First-principles data

[r2SCAN] iron tetraboride [Immm]: intraband plasma frequency = 3.40 eV, Fermi velocity v_F (rms) = 4.61 ×10⁵ m/s, ρλ = 21.9 ×10⁻¹⁶ Ω m², minimum plasma energy ħω_p = 2.94 eV, largest principal plasma frequency = 3.92 eV, best-axis ρλ = 18.0 ×10⁻¹⁶ Ω m²
[r2SCAN] Ag1 Ga1 La1 [Imm2]: intraband plasma frequency = 2.59 eV, Fermi velocity v_F (rms) = 3.67 ×10⁵ m/s, ρλ = 29.6 ×10⁻¹⁶ Ω m², minimum plasma energy ħω_p = 2.36 eV, largest principal plasma frequency = 2.83 eV, best-axis ρλ = 26.0 ×10⁻¹⁶ Ω m²
[r2SCAN] Mn1 Zr5 [Cmmm]: intraband plasma frequency = 3.48 eV, Fermi velocity v_F (rms) = 4.06 ×10⁵ m/s, ρλ = 17.6 ×10⁻¹⁶ Ω m², minimum plasma energy ħω_p = 3.01 eV, largest principal plasma frequency = 3.98 eV, best-axis ρλ = 13.7 ×10⁻¹⁶ Ω m²
[r2SCAN+rVV10] Br3 Ru1 Y3 [P21/m]: intraband plasma frequency = 0.69 eV, Fermi velocity v_F (rms) = 1.37 ×10⁵ m/s, ρλ = 159 ×10⁻¹⁶ Ω m², minimum plasma energy ħω_p = 0.37 eV, largest principal plasma frequency = 0.90 eV, best-axis ρλ = 103 ×10⁻¹⁶ Ω m²
[r2SCAN+rVV10] Ag1 Te1 Y2 [Cmcm]: intraband plasma frequency = 2.74 eV, Fermi velocity v_F (rms) = 3.77 ×10⁵ m/s, ρλ = 25.8 ×10⁻¹⁶ Ω m², minimum plasma energy ħω_p = 1.63 eV, largest principal plasma frequency = 3.51 eV, best-axis ρλ = 16.2 ×10⁻¹⁶ Ω m²
[r2SCAN] nickel monoaluminide [R-3]: intraband plasma frequency = 2.54 eV, Fermi velocity v_F (rms) = 3.28 ×10⁵ m/s, ρλ = 27.2 ×10⁻¹⁶ Ω m², minimum plasma energy ħω_p = 2.21 eV, largest principal plasma frequency = 3.09 eV, best-axis ρλ = 18.6 ×10⁻¹⁶ Ω m²
[r2SCAN] La2 Pt1 Rh3 Si4 [P-4m2]: intraband plasma frequency = 3.88 eV, Fermi velocity v_F (rms) = 4.43 ×10⁵ m/s, ρλ = 15.5 ×10⁻¹⁶ Ω m², minimum plasma energy ħω_p = 1.95 eV, largest principal plasma frequency = 4.54 eV, best-axis ρλ = 11.4 ×10⁻¹⁶ Ω m²
[r2SCAN] Ag1 Au3 Mg2 [C2/m]: intraband plasma frequency = 6.09 eV, Fermi velocity v_F (rms) = 10.2 ×10⁵ m/s, ρλ = 14.1 ×10⁻¹⁶ Ω m², minimum plasma energy ħω_p = 5.76 eV, largest principal plasma frequency = 6.37 eV, best-axis ρλ = 12.7 ×10⁻¹⁶ Ω m²